LaCoGa5 (space group P4/mmm, no. 123) / GGA-PBEsol / formation energy: -0.45 eV atom⁻¹
Rb7O2Br3 (space group I4/mmm) / HSE / calculated band gap: 1.70 eV
Mg3MoO6 (space group R3) / OFR2 / calculated minimum vertical band gap: 2.659 eV
LaRu2Ge (space group Cmcm, no. 63) / vdW-DF-cx (remark: doubtful: it includes the strain energy of another functional's geometry) / formation energy: -0.43 eV atom⁻¹
TlYGeS4 (space group P2_1/m, no. 11) / r2SCAN+rVV10 / electron m* at 16° relative to [10−1]: 0.40 m_e / electron effective mass m_e* along the b direction: 0.77 m_e / effective mass of electrons in the [101] direction: 3.1 m_e
SrPb4Se4S (space group Immm) / r2SCAN+rVV10+SOC / formation energy referenced to the Immm phases of SrPb4Se5 and SrPb4S5: 1.194 meV per atom
Ca2AsCl (space group P4/mmm, no. 123) / GGA-PBEsol / lowest optical phonon frequency at Γ (imaginary shown as negative): 83.77 cm⁻¹
Y15RuO16(O2)8 (space group Cm, no. 8) / r²SCAN / bulk modulus B: 155 GPa
monoclinic HfO2 (space group P2_1/c, no. 14), O self-interstitial (O(i)) / HSE / (+2/+1) defect level above the top of the valence band: 0.89 eV / (+2/+1) defect level below the bottom of the conduction band: 4.79 eV / (+1/0) defect level above the top of the valence band: 0.91 eV / (+1/0) defect level below the bottom of the conduction band: 4.78 eV / (0/-2) defect level above the top of the valence band: 2.48 eV / (0/-2) defect level below the bottom of the conduction band: 3.20 eV
Sc4GeSiC2 (space group P-6m2, no. 187) / r²SCAN / electric field gradient V_zz at C: 0.47 ×10²¹ V/m² / (V_xx − V_yy)/V_zz at the C site: 0.00
C20H24CuN2O4 (space group P-1) / r2SCAN+rVV10 shifted to the HSE06 gap / RI at 589 nm (vibration direction 61° from a): 1.54 / RI at 589 nm (vibration direction 30° from b): 1.84 / RI at 589 nm (vibration direction 32° from a): 1.88
VFeIrPt (space group Pmmm) / r²SCAN (remark: doubtful) / density of states within about 0.2 eV of the Fermi energy: 0.498 states/eV per atom / mean carrier speed at the Fermi energy: 3.937 10⁵ m/s / spin polarization near the Fermi level: -73.13 % / Voigt–Reuss–Hill shear modulus: 137.4 GPa / isotropic Young's modulus in the Voigt–Reuss–Hill (VRH) scheme: 345.7 GPa / largest local spin magnetic moment μ_spin: 3.110 Bohr magnetons
Y2NiCd (space group P2_1/m, no. 11), constrained to the Y2NiZn lattice / GGA-PBEsol / density of states within about 0.2 eV of the Fermi energy: 0.796 states/eV per atom
LiAl2TaN4 (space group Pmn2_1, no. 31) / r²SCAN / clamped-ion permittivity ε_∞ computed with the r2SCAN functional: 4.89
CaP2N4 (space group Cc, no. 9) / r²SCAN / average phonon frequency of the Ca atoms: 195 cm⁻¹ / average phonon frequency of the P atoms: 579 cm⁻¹ / average phonon frequency of the N atoms: 638 cm⁻¹
CdZr2Al (space group P4/mmm, no. 123) / r²SCAN / bulk modulus B: 98 GPa
FeCo6Ga3 (space group P21/m) / r²SCAN / magnetization M: 1.12 μB/atom
TlCa3Fe2O8 (space group Pmm2) / r2SCAN+U / DOS at E_F with SOC: 0.10 per eV per atom
MgSeO3 (space group Pnma), Fe on Mg's site / r2SCAN with HSE06 band edges / number of unpaired electrons in the +1 charge state: 5 / number of unpaired electrons in the 0 charge state: 4 / number of unpaired electrons in the -4 charge state: 4
Ga2S3 (space group Cmc2_1, no. 36) / r2SCAN+rVV10 / electron effective mass m*: 0.56 m_e
Ca2AtBr3 (space group R-3m, no. 166) / r²SCAN / r2SCAN band gap without spin-orbit coupling: 4.11 eV
Cs3KAg2P2 (space group Pm, no. 6) / r²SCAN / calculated minimum vertical band gap: 1.251 eV
Ca3Fe2O5Br2 (space group I4/mmm), -3% biaxial strain in the (001) plane / rev-vdW-DF2 / V/N: 14.9 Å³/atom
WC-type ZrS (space group P-6m2, no. 187) / HISS / lowest optical phonon frequency at Γ (imaginary shown as negative): 329.7 cm⁻¹
YZrPtPd (space group F-43m, no. 216) / r²SCAN / density of states within about 0.2 eV of the Fermi energy: 0.765 states/eV per atom / mean carrier speed at the Fermi energy: 4.577 10⁵ m/s
Sc2Cu2GeSn (space group P3m1) / PET-OMAD-S (machine-learned potential) (remark: without LO-TO splitting) / highest phonon wavenumber at q = 0 (without LO–TO splitting): 266 cm⁻¹
BaNiIn2 (space group Cmcm, no. 63) / r²SCAN / ρλ figure of merit along the worst transport axis: 25.1 ×10⁻¹⁶ Ω m²
Ir5Co (space group P-62m, no. 189) / PBEsol+SOC (remark: not the ground state) / density of states within about 0.2 eV of the Fermi energy: 1.285 states/eV per atom / largest local spin magnetic moment μ_spin: 1.027 Bohr magnetons / highest atom-resolved orbital moment m_L in absolute value: 0.016 Bohr magnetons
Rb10Au4Se (space group R-3m, no. 166) / r²SCAN / intraband plasma frequency: 1.35 eV / rms Fermi velocity ⟨v_F²⟩^(1/2): 2.33 ×10⁵ m/s / ρ_0 × λ: 67.8 ×10⁻¹⁶ Ω m² / minimum unscreened plasma frequency: 0.85 eV / maximum plasma energy ħω_p: 1.54 eV / resistivity–mean free path product along the best axis: 52.5 ×10⁻¹⁶ Ω m²
(SiO2)0.83(Al2O3)0.17 glass / a learned potential / density (d): 2.320 g/cm3 / atomic density (N): 69.45 atoms/nm³ / mean cationic coordination number: 4.041
Mn3Ge (space group P63/mmc), Be substituting for Ge, 25% Be / HISS / density of states within about 0.4 eV of the Fermi energy: 0.361 states/eV per atom / spin polarization near the Fermi level: -38.84 % / net spin magnetization integrated over the cell: 52.21 Bohr magnetons / largest local spin magnetic moment μ_spin: 4.453 Bohr magnetons
Cs2LiScBi2 (space group Ibam, no. 72) / r2SCAN+rVV10 / distance to the convex hull: 0.0 meV per atom / cohesive energy E_c: 2.83 eV atom⁻¹ / crystal density: 5.33 g/cm3 / SOC-corrected formation energy: -0.732 eV atom⁻¹